Calculated properties

[r²SCAN] TaNi6Zn in P4/mmm: unscreened plasma energy of free electrons = 2.79 eV, least unscreened plasma energy over polarisations = 2.36 eV, lowest plasmon = 12.74 eV, plasmonic quality −ε1/ε2 at 633 nm = 0.31, sunlight absorbed by an opaque piece = 36 %, daylight through a 10 nm film = 15 %
[PET-OMAD-S (machine-learned potential)] BaIn₆Sn₂ in #123 (remark: doubtful: it relaxed to a cell whose proportions differ from the given one's by over 8%): elastic constant C44 = 7.04 GPa, Poisson's ratio (Hill average) = 0.425, longitudinal speed of sound in a polycrystal = 2.566 km/s, transverse speed of sound in a polycrystal = 0.929 km/s, elastic Debye temperature = 102.7 K